monoclinic As₄HfNi₂Pd₂Zr₂ (Pm) / r²SCAN / average volume of hafnium atoms by Bader partitioning 13.6 Å3 / average volume of zirconium atoms by Bader partitioning 13.9 Å3 / average volume of nickel atoms by Bader partitioning 12.8 Å3 / average volume of palladium atoms by Bader partitioning 18.6 Å3 / average volume of arsenic atoms by Bader partitioning 21.0 Å3